Calculated properties

compound  space group  theory  result
PbSiC2  Pmm2  DFT-PBEsol  cell volume 60.83 Å³; number of atoms in the cell 4
InAlN₂  P3m1, #156  DFT-r2SCAN  cell volume 51.74 Å³; number of formula units Z 1; volume per atom 12.93 Å³
NiCuAl2  P4/mmm  DFT-PBEsol  cell volume (4 atoms) 49.00 Å³
TiPtSiGe  Pmc2₁, #26  DFT-PBE  cell volume 130.4 Å³; number of atoms in the cell 8
CoPtNi₂Si₄  Pm, #6  DFT-r2SCAN  cell volume 100.8 Å³; number of atoms in the cell 8
hemusite (Cu₆SnMoS₈)  -  DFT-HSE06  cell volume (Z = 4) 1287 Å³
Sc₂In₂AlN₅  R3̄m, #166  DFT-r2SCAN  cell volume (hexagonal axes, 30 atoms) 339.2 Å³
Rb2Au6SnGe  R3m  DFT-r2SCAN  cell volume (hexagonal axes, 30 atoms) 788.9 Å³